{"formula": "BIr", "sg": "P6₃/mmc", "xc": "r2SCAN meta-GGA", "states at Fermi level with spin-orbit coupling [per eV per atom]": 0.14, "cohesive energy with spin-orbit coupling [eV/atom]": 6.49}
{"formula": "BaCu₂Sn", "sg": "P6₃/mmc", "case": "119Sn Mössbauer spectrum", "xc": "r2SCAN meta-GGA", "isomer shift against CaSnO3 or SnO2 (Sn) [mm/s]": 1.53, "quadrupole splitting (Sn) [mm/s]": -0.11}